Meep, on r2SCAN+rVV10 with the gap of HSE06 gives Bi2GeTe4 (R-3m) a 193 nm extinction ratio as a wire-grid polarizer of 8.2 dB and a wire-grid polarizer transmittance at 193 nm of 22 %.